DFT results

r²SCAN run on CdCu₄Ge₂Se₈Zn [Amm2] finished: mixing energy relative to Cu₂ZnGeSe₄ and Cu₂CdGeSe₄ in the Fmm2 structure = 4.043 meV atom⁻¹